Computed values

GGA-PBEsol predicts that Ni$_{4}$CuAgAl$_{6}$ [No. 12] has a unit cell volume of 302.1 Å³ and a number of atoms in the cell of 24.

r2SCAN meta-GGA gives Ba3Pt4Zn4 [I-43m] a unit cell volume (22 atoms) of 503.6 Å³.

r2SCAN+rVV10 predicts that TlPuSe$_{2}$ [No. 194] has a unit cell volume of 239.3 Å³, a number of atoms in the cell of 8 and a volume per atom of 29.91 Å³.

r2SCAN+SOC predicts that Nb$_{2}$Ag [No. 12] has a unit cell volume of 105.7 Å³ and a number of formula units Z of 2.

r2SCAN meta-GGA gives ScAuSe$_{2}$ [No. 164] a unit cell volume of 86.35 Å³ and a number of formula units Z of 1.

r2SCAN meta-GGA predicts that TaNbMnFe [No. 216] has a unit cell volume of 228.5 Å³, a number of formula units Z of 4 and a volume per atom of 14.28 Å³.

DFT-LDA predicts that W$_{2}$RuPt [No. 139] has a unit cell volume of 116.1 Å³, a number of formula units Z of 2 and a volume per atom of 14.51 Å³.

SevenNet-l3i5+D3(BJ) (machine-learned potential) gives S$_{3}$Cl$_{2}$ [No. 14] a unit cell volume (20 atoms) of 457.5 Å³.

r2SCAN meta-GGA predicts that Ca$_{3}$CTe [No. 139] has a unit cell volume (Z = 4) of 578.2 Å³.

rVV10 predicts that sylvanite (AgAuTe$_{4}$) has a unit cell volume of 358.9 Å³ and a number of atoms in the cell of 12.

r2SCAN meta-GGA gives MnNb3O6 [C2/m] a unit cell volume of 471.6 Å³ and a number of atoms in the cell of 40.

GGA-PBE gives Dy$_{3}$Co$_{11}$C$_{4}$ [No. 191] a unit cell volume (18 atoms) of 206.8 Å³.

r2SCANh predicts that MgBeHg$_{2}$S$_{4}$ [No. 121] has a unit cell volume of 345.5 Å³ and a number of formula units Z of 2.

MACE-MPA-0 (machine-learned potential) predicts that TaVSn [No. 74] has a unit cell volume of 212.9 Å³ and a number of formula units Z of 4.

GGA-PBEsol gives HfTaCo2 [Fm-3m] a unit cell volume of 232.0 Å³ and a number of formula units Z of 4.

r2SCAN meta-GGA predicts that LaLu$_{3}$Cr$_{6}$O$_{24}$ [No. 5] has a unit cell volume of 949.3 Å³ and a number of formula units Z of 2.

OFR2 predicts that ZrTiAs [No. 139] has a unit cell volume (Z = 4) of 209.5 Å³ and a volume per atom of 17.46 Å³.

r2SCAN+rVV10 predicts that Sr$_{5}$CaSe$_{6}$ [No. 12] has a unit cell volume (24 atoms) of 711.1 Å³.

HSE06 hybrid DFT gives In$_{3}$BSbAs$_{3}$ [No. 38] a unit cell volume (16 atoms) of 410.1 Å³.

r2SCAN+rVV10 predicts that TaO$_{2}$F [No. 7] has a unit cell volume of 203.4 Å³ and a number of formula units Z of 4.

GGA-PBEsol gives B$_{5}$As$_{3}$Sb$_{2}$ [No. 5] a unit cell volume of 302.8 Å³ and a number of atoms in the cell of 20.

r2SCAN+rVV10 predicts that Bi$_{3}$O$_{2}$S$_{3}$ [No. 139] has a unit cell volume of 657.3 Å³, a number of formula units Z of 4 and a volume per atom of 20.54 Å³.

PET-OMat-S (machine-learned potential) predicts that RuAg [No. 187] has a unit cell volume of 31.24 Å³ and a number of atoms in the cell of 2.

r2SCAN meta-GGA gives TaAlGe [No. 15] a unit cell volume (12 atoms) of 193.9 Å³.